Crystal	Symmetry	Functional	Result
CuFeCr4Se4S4	F-43m	r2SCAN meta-GGA	4p-projected electron count per Se site in the occupied bands 4.7; occupied Se 4p band center relative to the valence band maximum -3.32 eV; 3p-projected electron count per S site in the occupied bands 4.7; occupied S 3p band center relative to the valence band maximum -3.52 eV
Ti6In2Si	P-62m	r2SCAN meta-GGA	3d-projected electron count per Ti site in the occupied bands 2.9; occupied Ti 3d band center relative to the Fermi level -1.23 eV; 5s-projected electron count per In site in the occupied bands 1.2; occupied In 5s band center relative to the Fermi level -5.96 eV; 5p-projected electron count per In site in the occupied bands 2.7; occupied In 5p band center relative to the Fermi level -2.23 eV
monoclinic K₃SnSe₃	P2₁/c, #14	r2SCAN+rVV10	3p-projected electron count per K site in the occupied bands 6.0; occupied K 3p band center relative to the valence band maximum -13.55 eV; 5s-projected electron count per Sn site in the occupied bands 1.3; occupied Sn 5s band center relative to the valence band maximum -7.51 eV; 5p-projected electron count per Sn site in the occupied bands 2.3; 4p-projected electron count per Se site in the occupied bands 5.0
Rb2S2O3·H2O	C2/m	r2SCAN meta-GGA	2p-projected electron count per O site in the occupied bands 4.9; occupied O 2p band center relative to the valence band maximum -3.86 eV
trigonal Tl₂CuVCl₆	P-3m1, #164	r2SCAN+U+rVV10	6s-projected electron count per Tl site in the occupied bands 2.0; occupied Tl 6s band center relative to the valence band maximum -4.52 eV; 6p-projected electron count per Tl site in the occupied bands 0.7; 3d-projected electron count per Cu site in the occupied bands 9.7; occupied Cu 3d band center relative to the valence band maximum -0.99 eV; 3d-projected electron count per V site in the occupied bands 3.5
monoclinic Ca₂CeMoO₆	P2₁/c, #14	r2SCAN+U	5d-projected electron count per Ce site in the occupied bands 1.5; occupied Ce 5d band center relative to the valence band maximum -4.33 eV; 4f-projected electron count per Ce site in the occupied bands 0.9; occupied Ce 4f band center relative to the valence band maximum -2.66 eV; 4d-projected electron count per Mo site in the occupied bands 3.7; occupied Mo 4d band center relative to the valence band maximum -3.94 eV
monoclinic TlTaS₄	C2/c, #15	r2SCAN+rVV10	6s-projected electron count per Tl site in the occupied bands 1.9; occupied Tl 6s band center relative to the valence band maximum -4.21 eV; 6p-projected electron count per Tl site in the occupied bands 0.9; 5d-projected electron count per Ta site in the occupied bands 3.6; 3p-projected electron count per S site in the occupied bands 4.4; occupied S 3p band center relative to the valence band maximum -2.92 eV
tetragonal La₃Si₂	P4/mbm, #127	r2SCAN meta-GGA	5d-projected electron count per La site in the occupied bands 2.2; occupied La 5d band center relative to the Fermi level -1.52 eV; 4f-projected electron count per La site in the occupied bands 0.1; occupied La 4f band center relative to the Fermi level -1.16 eV; 3p-projected electron count per Si site in the occupied bands 2.9; occupied Si 3p band center relative to the Fermi level -1.97 eV
monoclinic Sr₄PdGa	C2/c, #15	r2SCAN meta-GGA	4d-projected electron count per Pd site in the occupied bands 9.7; occupied Pd 4d band center relative to the Fermi level -2.80 eV; 4s-projected electron count per Ga site in the occupied bands 1.7; occupied Ga 4s band center relative to the Fermi level -5.67 eV; 4p-projected electron count per Ga site in the occupied bands 3.5; occupied Ga 4p band center relative to the Fermi level -0.88 eV
monoclinic Na₃CeF₇	Cm, #8	r2SCAN meta-GGA	5d-projected electron count per Ce site in the occupied bands 1.2; occupied Ce 5d band center relative to the valence band maximum -2.02 eV; 4f-projected electron count per Ce site in the occupied bands 0.8; occupied Ce 4f band center relative to the valence band maximum -0.97 eV; 2p-projected electron count per F site in the occupied bands 5.6; occupied F 2p band center relative to the valence band maximum -1.03 eV
orthorhombic Cr₃Mn₅	Cmmm, #65	r2SCAN meta-GGA	3d-projected electron count per Cr site in the occupied bands 5.1; occupied Cr 3d band center relative to the Fermi level -2.67 eV; 3d-projected electron count per Mn site in the occupied bands 5.6; occupied Mn 3d band center relative to the Fermi level -3.51 eV
CuRuO4	I41/a	r2SCAN+U+rVV10	3d-projected electron count per Cu site in the occupied bands 9.5; occupied Cu 3d band center relative to the Fermi level -2.41 eV; 4d-projected electron count per Ru site in the occupied bands 5.4; occupied Ru 4d band center relative to the Fermi level -6.35 eV; 2p-projected electron count per O site in the occupied bands 4.7; occupied O 2p band center relative to the Fermi level -4.80 eV
trigonal SrGaSn	P3m1, #156	r2SCAN meta-GGA	5p-projected electron count per Sn site in the occupied bands 3.2; occupied Sn 5p band center relative to the Fermi level -2.66 eV
Ag2ZrS3	C2/m	r2SCAN meta-GGA	4d-projected electron count per Ag site in the occupied bands 9.8; occupied Ag 4d band center relative to the valence band maximum -3.62 eV; 4d-projected electron count per Zr site in the occupied bands 2.6; 3p-projected electron count per S site in the occupied bands 4.8; occupied S 3p band center relative to the valence band maximum -2.94 eV
cubic CaYGa₂	Fm-3m, #225	r2SCAN meta-GGA	4d-projected electron count per Y site in the occupied bands 2.1; occupied Y 4d band center relative to the Fermi level -2.32 eV; 4s-projected electron count per Ga site in the occupied bands 1.4; occupied Ga 4s band center relative to the Fermi level -6.23 eV; 4p-projected electron count per Ga site in the occupied bands 2.5; occupied Ga 4p band center relative to the Fermi level -1.84 eV
hexagonal Nb₂GaN	P6₃/mmc, #194	r2SCAN meta-GGA	4d-projected electron count per Nb site in the occupied bands 3.9; occupied Nb 4d band center relative to the Fermi level -3.14 eV; 4s-projected electron count per Ga site in the occupied bands 1.1; occupied Ga 4s band center relative to the Fermi level -6.80 eV; 4p-projected electron count per Ga site in the occupied bands 2.1; occupied Ga 4p band center relative to the Fermi level -3.54 eV
trigonal RbKMnCl₆	P312, #149	r2SCAN+U+rVV10	3p-projected electron count per Cl site in the occupied bands 5.5; occupied Cl 3p band center relative to the valence band maximum -1.30 eV
ZrCoAs2	P4/nmm	r2SCAN meta-GGA	4d-projected electron count per Zr site in the occupied bands 3.1; occupied Zr 4d band center relative to the Fermi level -3.11 eV; 3d-projected electron count per Co site in the occupied bands 7.9; occupied Co 3d band center relative to the Fermi level -2.02 eV; 4s-projected electron count per As site in the occupied bands 1.6; occupied As 4s band center relative to the Fermi level -11.95 eV
Sc8IrIn3	P63mc	r2SCAN meta-GGA	5p-projected electron count per In site in the occupied bands 2.9; occupied In 5p band center relative to the Fermi level -1.93 eV
monoclinic HfFe₃P₂	C2/m, #12	r2SCAN meta-GGA	5d-projected electron count per Hf site in the occupied bands 3.3; occupied Hf 5d band center relative to the Fermi level -3.43 eV; 3d-projected electron count per Fe site in the occupied bands 6.9; occupied Fe 3d band center relative to the Fermi level -2.60 eV; 3p-projected electron count per P site in the occupied bands 3.7; occupied P 3p band center relative to the Fermi level -5.57 eV
Ba3Pd3In	Cmcm	r2SCAN meta-GGA	5p-projected electron count per Ba site in the occupied bands 6.0; occupied Ba 5p band center relative to the Fermi level -13.99 eV; 4d-projected electron count per Pd site in the occupied bands 9.6; occupied Pd 4d band center relative to the Fermi level -2.68 eV; 5s-projected electron count per In site in the occupied bands 1.5; occupied In 5s band center relative to the Fermi level -5.46 eV
Rb2CdPH	P21/m	r2SCAN+rVV10	4p-projected electron count per Rb site in the occupied bands 6.0; occupied Rb 4p band center relative to the valence band maximum -11.62 eV; 4d-projected electron count per Cd site in the occupied bands 10; occupied Cd 4d band center relative to the valence band maximum -8.32 eV; 3p-projected electron count per P site in the occupied bands 4.7; occupied P 3p band center relative to the valence band maximum -0.80 eV
orthorhombic Sc₃Pt₅	Cmmm, #65	r2SCAN meta-GGA	3d-projected electron count per Sc site in the occupied bands 1.8; occupied Sc 3d band center relative to the Fermi level -3.45 eV; 5d-projected electron count per Pt site in the occupied bands 9.0; occupied Pt 5d band center relative to the Fermi level -3.84 eV
cubic Cs₂AgIrF₆	Fm-3m, #225	r2SCAN meta-GGA	5p-projected electron count per Cs site in the occupied bands 5.9; occupied Cs 5p band center relative to the valence band maximum -7.49 eV; 4d-projected electron count per Ag site in the occupied bands 9.9; occupied Ag 4d band center relative to the valence band maximum -2.14 eV; 5d-projected electron count per Ir site in the occupied bands 7.0; occupied Ir 5d band center relative to the valence band maximum -1.66 eV
monoclinic Y₅Ru	C2/m, #12	r2SCAN meta-GGA	4d-projected electron count per Y site in the occupied bands 2.0; occupied Y 4d band center relative to the Fermi level -1.25 eV; 4d-projected electron count per Ru site in the occupied bands 7.5; occupied Ru 4d band center relative to the Fermi level -1.93 eV
hexagonal Hf₃Ta₃FeGa₂	P-62m, #189	r2SCAN meta-GGA	4s-projected electron count per Ga site in the occupied bands 1.1; occupied Ga 4s band center relative to the Fermi level -6.76 eV; 4p-projected electron count per Ga site in the occupied bands 2.5; occupied Ga 4p band center relative to the Fermi level -2.53 eV
TaWMoCr	F-43m	r2SCAN meta-GGA	3d-projected electron count per Cr site in the occupied bands 5.2; occupied Cr 3d band center relative to the Fermi level -1.66 eV
tetragonal AgCuHgSnS₄	I-4, #82	r2SCAN meta-GGA	5s-projected electron count per Sn site in the occupied bands 1.2; occupied Sn 5s band center relative to the Fermi level -9.05 eV; 5p-projected electron count per Sn site in the occupied bands 1.9; 3p-projected electron count per S site in the occupied bands 4.8; occupied S 3p band center relative to the Fermi level -3.65 eV
triclinic Li₄MnNb₂WO₁₂	P1, #1	r2SCAN+U	2p-projected electron count per O site in the occupied bands 4.9; occupied O 2p band center relative to the valence band maximum -2.37 eV
tetragonal SrIrPtGe₂	P4/nmm, #129	r2SCAN meta-GGA	5d-projected electron count per Ir site in the occupied bands 8.2; occupied Ir 5d band center relative to the Fermi level -2.97 eV; 5d-projected electron count per Pt site in the occupied bands 9.1; occupied Pt 5d band center relative to the Fermi level -3.87 eV; 4s-projected electron count per Ge site in the occupied bands 1.5; occupied Ge 4s band center relative to the Fermi level -9.13 eV
monoclinic Ca₃NpPu₂N₆	C2/m, #12	r2SCAN meta-GGA	6d-projected electron count per Np site in the occupied bands 1.8; occupied Np 6d band center relative to the Fermi level -3.46 eV; 5f-projected electron count per Np site in the occupied bands 3.7; occupied Np 5f band center relative to the Fermi level -1.55 eV; 6d-projected electron count per Pu site in the occupied bands 1.7; occupied Pu 6d band center relative to the Fermi level -3.28 eV
orthorhombic CeAg₂S₃	Cmmm, #65	r2SCAN meta-GGA	4d-projected electron count per Ag site in the occupied bands 9.8; occupied Ag 4d band center relative to the valence band maximum -3.93 eV; 5d-projected electron count per Ce site in the occupied bands 2.1; 4f-projected electron count per Ce site in the occupied bands 1.1; occupied Ce 4f band center relative to the valence band maximum -1.64 eV; 3p-projected electron count per S site in the occupied bands 4.7